First-principles data

crystal & space group & theory & result & experiment \\
\hline
tetragonal AgPd$_{2}$Bi & P4/mmm & PBEsol+DMFT & Sommerfeld coefficient γ 3.108 mJ/(mol K²) & - \\
cubic FeSi & Pm$\bar{3}$m & r2SCAN & linear CTE α$_{avg}$ (300 K) 8.381 10⁻⁶/K; Gruneisen gamma at room temperature 2.006; molar heat capacity at constant pressure and 300 K 42.10 J/(mol K); entropy at 298.15 K 36.76 J/(mol K) & FeSi (P213): linear thermal expansion coefficient 13 10⁻⁶/K (298 K), heat capacity 11.4 cal/(mol K) (298 K), standard entropy 44.7 J/(mol K) (298.15 K) \\
ZrCuSiP & P4/nmm & r2SCAN & specific heat capacity at room temperature 0.427 J g⁻¹ K⁻¹; electronic contribution to the heat capacity 0.4 J/(mol K) & - \\
monoclinic LaMoCuAl$_{5}$ & C2 & PBEsol+DMFT & Sommerfeld coefficient γ 9.168 mJ/(mol K²) & - \\
tetragonal CaBe$_{2}$N$_{2}$ & I4/mcm & r2SCAN & entropy of lattice vibrations at 50 K 2.0 J/(mol K); entropy of lattice vibrations at 100 K 12.5 J/(mol K); entropy of lattice vibrations at 200 K 40.5 J/(mol K); entropy of lattice vibrations at 298 K 66.5 J/(mol K); entropy of lattice vibrations at 600 K 131.0 J/(mol K); entropy of lattice vibrations at 1000 K 188.0 J/(mol K) & - \\
rhombohedral MgHf$_{3}$N$_{4}$ & R$\bar{3}$m & first-order quasi-harmonic phonons in HSE06 (with r2SCAN's k-mesh correction) & average linear thermal expansion coefficient at room temperature (HSE06) 8.1 10⁻⁶/K; HSE06 average coefficient of linear thermal expansion between 300 and 1000 K 9.3 10⁻⁶/K; thermodynamic Grüneisen parameter at room temperature calculated with the HSE06 hybrid functional 1.93; rate of pressure rise with temperature at constant volume (HSE06, 300 K) 5.51 MPa/K; Reuss bound on the bulk modulus at room temperature calculated with the HSE06 hybrid functional 224.4 GPa; C$_{p}$(300 K) from HSE06 159.2 J/(mol K) & - \\
ZrNb2C2 & Immm & r2SCAN & cohesive energy 7.50 eV atom⁻¹; electronic density of states at the Fermi level N(E$_{F}$) 0.29 per eV per atom; unrenormalized Sommerfeld coefficient γ$_{0}$ 3.40 mJ/(mol K²); density ρ 7.06 g/cm^3 & - \\
monoclinic Cu$_{2}$Au$_{6}$In & C2/m & r2SCAN & distance to the convex hull 33 meV atom⁻¹; cohesive energy 3.47 eV atom⁻¹; electronic density of states at the Fermi level N(E$_{F}$) 0.26 per eV per atom; unrenormalized Sommerfeld coefficient γ$_{0}$ 5.40 mJ/(mol K²); density ρ 15.73 g/cm^3; ΔH$_{f}$ (incl. SOC) -0.067 eV atom⁻¹ & - \\